cubic ZrTi7N8 (space group Fm-3m), silicon dissolved at low concentration / r²SCAN (remark: it replaces Zr) / enthalpy of solution at saturation 1.83 eV / volume difference relative to the pure host -8.0 Å³ per solute atom
tetragonal Co4Pt5 (space group I4/mmm), tin dissolved at low concentration / r²SCAN (remark: it replaces Pt) / enthalpy of solution at saturation 0.61 eV / volume difference relative to the pure host 5.2 Å³ per solute atom